DFT results

[r2SCAN] orthorhombic NbVMo₁₄ in Cmmm, no. 65: energy above the hull (EAH) = 5 meV/atom, cohesive energy = 5.67 eV per atom, electronic density of states at the Fermi level N(EF) = 0.49 per eV per atom, unrenormalised electronic heat capacity coefficient = 18.4 mJ/(mol K²), volumetric mass density = 9.89 g/cm³
[PBEsol+DMFT] FeZn2InN in P4/mmm (remark: not the ground state): Sommerfeld coefficient γ = 15.420 mJ/(mol K²)
[r2SCAN] orthorhombic MgZr in Pmmn, no. 59: energy above the hull (EAH) = 35 meV/atom, cohesive energy = 3.69 eV per atom, electronic density of states at the Fermi level N(EF) = 0.69 per eV per atom, unrenormalised electronic heat capacity coefficient = 3.26 mJ/(mol K²), volumetric mass density = 4.17 g/cm³
[r2SCAN] Dy3Cu4Si4 in Immm: energy above the hull (EAH) = 6 meV/atom, electronic density of states at the Fermi level N(EF) = 0.20 per eV per atom, unrenormalised electronic heat capacity coefficient = 5.2 mJ/(mol K²), volumetric mass density = 7.77 g/cm³
[r2SCAN] cubic Mg₁₇In₁₂ in I4̄3m, no. 217: energy above the hull (EAH) = 47 meV/atom, cohesive energy = 2.08 eV per atom, electronic density of states at the Fermi level N(EF) = 0.37 per eV per atom, unrenormalised electronic heat capacity coefficient = 25.2 mJ/(mol K²), volumetric mass density = 4.43 g/cm³
[PBEsol+DMFT] Zn3CuS4 in P-43m: Sommerfeld coefficient γ = 7.632 mJ/(mol K²)
[r2SCAN] tetragonal ScTiGe in I4/mmm, no. 139: energy above the hull (EAH) = 17 meV/atom, cohesive energy = 4.98 eV per atom, electronic density of states at the Fermi level N(EF) = 0.52 per eV per atom, unrenormalised electronic heat capacity coefficient = 3.66 mJ/(mol K²), volumetric mass density = 4.90 g/cm³
[r2SCAN] triclinic BaZn₂(BO₃)₂ in P1̄, no. 2: vibrational entropy at 50 K = 29 J/(mol K), vibrational entropy at 100 K = 79 J/(mol K), vibrational entropy at 200 K = 165 J/(mol K), vibrational entropy at 298 K = 232 J/(mol K), vibrational entropy at 600 K = 382 J/(mol K), vibrational entropy at 1000 K = 509 J/(mol K)
[r2SCAN] tetragonal Y₂Al₂Ge₂C in I4/mmm, no. 139: energy above the hull (EAH) = 46 meV/atom, cohesive energy = 5.01 eV per atom, electronic density of states at the Fermi level N(EF) = 0.11 per eV per atom, unrenormalised electronic heat capacity coefficient = 1.82 mJ/(mol K²), volumetric mass density = 5.10 g/cm³
[r2SCAN, quasi-harmonic to first order, at constant pressure, with the electrons' part, if any] orthorhombic ordered Hf₀.₅Zr₀.₅Rh in Cmcm, no. 63: Cp(300 K) from r2SCAN = 49.2 J/(mol K)
[r2SCAN] tetragonal HfZrGe₂Sb₂ in P4mm, no. 99: energy above the hull (EAH) = 1 meV/atom, cohesive energy = 4.74 eV per atom, electronic density of states at the Fermi level N(EF) = 0.32 per eV per atom, unrenormalised electronic heat capacity coefficient = 4.44 mJ/(mol K²), volumetric mass density = 8.70 g/cm³, energy of formation including the spin-orbit interaction = -0.585 eV per atom
[r2SCAN] tetragonal Sc₄HfRu in P4/mmm, no. 123: energy above the hull (EAH) = 79 meV/atom, cohesive energy = 5.00 eV per atom, electronic density of states at the Fermi level N(EF) = 0.91 per eV per atom, unrenormalised electronic heat capacity coefficient = 12.84 mJ/(mol K²), volumetric mass density = 5.80 g/cm³, energy of formation including the spin-orbit interaction = -0.211 eV per atom
[r2SCAN] tetragonal Ca₂IrIn₈ in P4/mmm, no. 123: energy above the hull (EAH) = 14 meV/atom, cohesive energy = 3.19 eV per atom, electronic density of states at the Fermi level N(EF) = 0.37 per eV per atom, unrenormalised electronic heat capacity coefficient = 9.5 mJ/(mol K²), volumetric mass density = 7.44 g/cm³, energy of formation including the spin-orbit interaction = -0.415 eV per atom
[r2SCAN] orthorhombic ZrRhSi in Pnma, no. 62: energy above the hull (EAH) = 0.0 meV/atom, cohesive energy = 6.43 eV per atom, electronic density of states at the Fermi level N(EF) = 0.61 per eV per atom, unrenormalised electronic heat capacity coefficient = 4.29 mJ/(mol K²), volumetric mass density = 7.69 g/cm³
[r2SCAN+U] Li2MnF6 in P-3m1: heat capacity Cv at 50 K = 20.7 J/(mol K), heat capacity Cv at 100 K = 69.3 J/(mol K), heat capacity Cv at 200 K = 142.2 J/(mol K), heat capacity Cv at 298 K = 177.3 J/(mol K), heat capacity Cv at 600 K = 210.6 J/(mol K), heat capacity Cv at 1000 K = 219.6 J/(mol K)
[HSE06, harmonic] tetragonal Ba₄SrFeOs₂O₁₂ in P4, no. 75, element: Sr: upper edge divided by lower edge of the lowest-frequency gap in the HSE06 phonon spectrum (set to 1 without a gap) = 1.02, HSE06 zero-point energy = 53.8 meV/atom, vibrational entropy at 298 K (HSE06) = 510 J/(mol K), average vibrational frequency of Sr (HSE06) = 179 cm-1, ⟨F⟩_Sr (HSE06) = 191 N/m, HSE06 rms displacement of Sr along one axis at 0 K = 0.036 Å
[r2SCAN] orthorhombic TlBi₂UO₈ in Cmmm, no. 65: energy above the hull (EAH) = 87 meV/atom, cohesive energy = 4.65 eV per atom, electronic density of states at the Fermi level N(EF) = 0.18 per eV per atom, unrenormalised electronic heat capacity coefficient = 5.2 mJ/(mol K²), volumetric mass density = 8.89 g/cm³, energy of formation including the spin-orbit interaction = -1.676 eV per atom
[PBEsol+DMFT] (001) orthorhombic TiNiP surface in Pnma, no. 62, 6.9 Å film: Sommerfeld coefficient γ = 14.769 mJ/(mol K²)
[r2SCAN] orthorhombic Ti₂IrPd₅ in Pbam, no. 55: energy above the hull (EAH) = 32 meV/atom, cohesive energy = 5.27 eV per atom, electronic density of states at the Fermi level N(EF) = 0.44 per eV per atom, unrenormalised electronic heat capacity coefficient = 8.24 mJ/(mol K²), volumetric mass density = 11.59 g/cm³, energy of formation including the spin-orbit interaction = -0.643 eV per atom
[r2SCAN] orthorhombic LaMg₇Ag₅ in Imm2, no. 44: energy above the hull (EAH) = 28 meV/atom, cohesive energy = 2.51 eV per atom, electronic density of states at the Fermi level N(EF) = 0.54 per eV per atom, unrenormalised electronic heat capacity coefficient = 16.4 mJ/(mol K²), volumetric mass density = 5.22 g/cm³
[r2SCAN] YRhP in I41md: energy above the hull (EAH) = 9 meV/atom, cohesive energy = 5.71 eV per atom, electronic density of states at the Fermi level N(EF) = 0.44 per eV per atom, unrenormalised electronic heat capacity coefficient = 3.15 mJ/(mol K²), volumetric mass density = 6.68 g/cm³
[r2SCAN+rVV10] amorphous Hf70La23Si7 oxynitride with 43% N (remark: a learned potential made the glass): phonon entropy Sph (T = 300 K) = 2.60 k_B per atom, zero-point energy = 66.1 meV/atom
[r2SCAN, harmonic] tetragonal NaBa₂Sr₂SiS₄ in I4̄, no. 82: upper edge divided by lower edge of the lowest-frequency gap in the r2SCAN phonon spectrum (set to 1 without a gap) = 1.03, DFT-r2SCAN zero point energy = 28.8 meV/atom, S_vib(298 K, r2SCAN) = 360 J/(mol K)
[r2SCAN] Ti2Nb4C3As3 in C2/c: energy above the hull (EAH) = 0.0 meV/atom, cohesive energy = 6.42 eV per atom, electronic density of states at the Fermi level N(EF) = 0.25 per eV per atom, unrenormalised electronic heat capacity coefficient = 7.0 mJ/(mol K²), volumetric mass density = 7.21 g/cm³